SOGGA11 gives CuAgV4C2 [No. 187] a unit-cell volume of 101.3 Å³ and a number of formula units Z of 1. DFT (PBE) gives ScLuYLaO6 [No. 146] a unit-cell volume (hexagonal axes, Z = 3) of 484.5 Å³. r2SCAN meta-GGA gives NbSiC2 [No. 186] a unit-cell volume of 98.63 Å³ and a number of formula units Z of 2. DFT (PBEsol) gives BiMg4SbN6 [No. 8] a unit-cell volume of 335.4 Å³, a number of atoms in the cell of 24 and a volume per atom of 13.97 Å³.